Simulation summary

FeBaF₄ in Cmc2₁ was studied in a switching path (energies and Berry phases in r2SCAN+rVV10), where its ideal switching field equals 31.8 MV/cm.